Task: estimate the rev-vdW-DF2 result for Hf3SiO8 [Immm] (remark: doubtful: it includes the strain energy of another functional's geometry).
Answer: formation energy -3.4 eV/atom